Simulation summary

Formula & Symmetry & Method & Remark & Result \\
\hline
Y2AuZn & Pm & MACE-MPA-0 (machine-learned potential) & doubtful & softest optical mode frequency at q = 0 (negative if unstable) 77.09 1/cm \\
NaOsH2Cl8 & C2/m & r2SCAN+rVV10 shifted to the HSE06 gap & - & computed absorption onset relative to the band gap 0.31 eV; absorption threshold for vertical transitions at α = 10 μm⁻¹ 2.40 eV; direct-transition absorption coefficient α(589 nm) 0.76 per μm; η_max of an ideal 0.5 μm thick solar cell (direct transitions only) 16.4 % \\
KNa2SbO4 & I-42m & PBEsol & - & ΔHf -1.6 eV/atom \\
Zn5Ge & C2/m & HSE06 & - & computed band gap 0.0 eV \\